## Zn2AuGe [F-43m]
PBEsol results
lowest zone-centre optic mode frequency (negative when imaginary): 65.47 cm-1

## CH₉P₂O₂N [P1]
PET-MAD, harmonic (on a structure that the potential relaxed and DFT didn't) results
frequency of the softest zone-centre optic mode with a machine-learning interatomic potential (negative when imaginary): 70 cm-1
ML-potential frequency of the top Gamma-point phonon excluding the LO shift: 3146 cm-1
MLIP-predicted frequency of the softest cell-doubling mode (negative for an unstable mode): 25 cm-1
most negative phonon frequency (MLIP, 0 if no imaginary modes): 0 cm-1
maximum phonon frequency (machine-learning potential): 3146 cm-1
average phonon frequency from a machine-learning interatomic potential: 1113 cm-1

## Co₆Ga₂Ge₆Mn₃ [R-3m]
r²SCAN results
ΔEf: -0.04 eV per atom

## Tl₂ZrCl₆ (thallium zirconium chloride) [P2₁/c]
r2SCAN+rVV10 results
magnetization M: 0.00 Bohr magnetons per atom

## ordered Hf₀.₇₅Ti₀.₂₅N [P4/mmm]
PBEsol results
density ρ: 12.12 g/cm³
average distance from each atom to its closest neighbor: 2.172 Å
lattice parameter a: 3.144 Å
lattice parameter c: 8.864 Å
avg. NN distance at the Ti site (6 neighbors): 2.207 Å

## D022 titanium trialuminide
PBEsol results
remark: without LO-TO splitting
highest-frequency Γ mode without LO–TO splitting: 350 cm-1

## KSe₄Th [Cmmm]
r2SCAN+rVV10 results
magnetization M: 0.00 Bohr magnetons per atom

## AuSbSr₂ [Fm-3m]
HSE06, of the electrons alone, at long wavelengths results
birefringence Δn: 0.000
refr. index: 4.250

## shandite-type Ni₃S₂Sn₂
r²SCAN results
DOS within ~0.2 eV of EF: 0.437 states/eV per atom

## KSbSe₂ [Pm]
r2SCAN+rVV10 results
density ρ: 4.34 g/cm³
formation energy with respect to competing phases: 57 meV per atom
cohesive energy (E_coh): 3.04 eV per atom

## Sn2PoTe [P4/mmm]
r²SCAN results
density ρ: 7.12 g/cm³
formation energy with respect to competing phases: 7 meV per atom
cohesive energy (E_coh): 2.93 eV per atom
N(EF): 0.01 per eV per atom

## BBrO₃Pb₂ [P321]
r2SCAN+rVV10 results
ΔEf: -1.79 eV per atom

## H₆Mg₂Os [Fm-3m]
the study of doping limits (r2SCAN, against HSE06's band edges) results
Fermi-level limit for hole doping, measured upward from the top of the valence band: 1.60 eV
n-type Fermi-level pinning position below the conduction band edge: 0.98 eV

## Co₃Mn₂Na₅O₁₀ [C2/m]
r2SCAN+U results
density ρ: 4.55 g/cm³
formation energy with respect to competing phases: 22 meV per atom

## BeMnNi₂P [P4/nmm]
r2SCAN+rVV10 results
density ρ: 6.54 g/cm³
formation energy with respect to competing phases: 34 meV per atom
cohesive energy (E_coh): 4.69 eV per atom
N(EF): 0.39 per eV per atom

## GaH₆LiSr [F-43m]
r2SCAN+rVV10 results
ΔEf: -0.28 eV per atom

## Pt (platinum)
PBE results
DOS within ~0.2 eV of EF: 1.881 states/eV per atom
mean magnitude of the group velocity on the Fermi surface: 4.051 10⁵ m/s
GH: 55.56 GPa
Young's modulus (Voigt–Reuss–Hill average): 155.2 GPa
elastic constant C11: 307.8 GPa
elastic constant C12: 220.4 GPa
experiment: shear modulus = 61 GPa (fcc, commercial purity), Young's modulus = 173 GPa (fcc, 293 K), C11 = 347 GPa (fcc), C12 = 250.7 GPa (single crystal, 300 K)

## ThTe₃ (thorium tritelluride) [P2₁/m], two-dimensional (2D) nanosheet, 1 monolayer
r2SCAN+rVV10 results
remark: doubtful: it includes the strain energy of another functional's geometry
ΔEf: -1.08 eV per atom

## CdPd₂Sr [Pnma]
r²SCAN results
density ρ: 7.55 g/cm³
cohesive energy (E_coh): 3.29 eV per atom
N(EF): 0.21 per eV per atom

## CdCl2-type cadmium bromide, +2.4% biaxial strain parallel to (0001)
LDA results
calculated bandgap: 2.24 eV
experiment: unstrained CdBr2 (R-3m): band gap = 4.47 eV

## AsPtU [Cc]
r²SCAN results
ΔEf: -0.98 eV per atom

## NbS₂Sb [P-6m2], wavelength: 633, thickness: 10
r²SCAN results
lowest of the three principal plasma energies: 1.01 eV
R(633 nm): 58 %
LSPR quality factor −ε′/ε″ (λ = 633 nm): 0.18
CIE 1976 lightness (L*): 76
a* (CIE 1976 L*a*b*): 5
color coordinate b*: 3

## InPd₂Tb₂ [P4/mbm]
PBEsol, quasi-harmonic to first order results
αL (directional mean, 300 K, PBEsol): 13.0 10⁻⁶/K
average linear thermal expansion coefficient from 300 to 1000 K calculated with PBEsol: 13.3 10⁻⁶/K
thermodynamic Gruneisen parameter γth from PBEsol at room temperature: 1.91
(∂P/∂T)_V at room temperature from PBEsol: 3.68 MPa/K

## AlInN2 [R-3m], on the lattice of ScInN2
PBEsol results
average distance from each atom to its closest neighbor: 2.236 Å
avg. NN distance at the Al site (6 neighbors): 2.190 Å

## TbScS3 [Pnma]
r²SCAN results
electronic dielectric constant: 7.27
lowest zone-centre optical mode frequency: 29 cm-1
highest optical phonon frequency for q → 0 including the nonanalytic term: 399 cm-1
mean wavenumber of the polar vibrational modes: 167 cm-1

## EuIr₂La₃Si₆ [P6/mmm]
r²SCAN results
calculated bandgap: 0.00 eV

## Be₂F₇K₃ [P2₁2₁2], NM calculation
r2SCAN+rVV10 results
calculated bandgap: 7.52 eV

## Al₇Li [P4/mmm]
PBEsol results
cell volume per atom: 16.2 Å^3/atom

## N₂SrZn₂ [I4₁/amd]
r2SCANh results
magnetization M: 0.00 Bohr magnetons per atom

## BaIr₂P₂ [I4/mmm], compare: structure
PBE against the same structure results
GGA-PBE energy difference, this structure minus the lower one in the trial report: 27 meV per atom

## Li₃Sb (lithium antimonide) [Fm-3m], pressure: 3 GPa
PBEsol results
GH: 34.18 GPa
Young's modulus (Voigt–Reuss–Hill average): 81.86 GPa
elastic constant C11: 64.14 GPa
elastic constant C12: 35.61 GPa
elastic constant C44: 60.50 GPa

## CaIr₂Si₂ [I4/mmm]
PBEsol results
square-wire resistivity ρ (w = 8 nm, T = 300 K): 24.4 μΩ cm